DFT results

Ca4Rh6InP6 (Im-3m, cubic) by PBEsol, quasi-harmonic to first order, at constant pressure, with the electrons' part, if any -> heat capacity at constant pressure at 300 K by PBEsol 394 J/(mol K)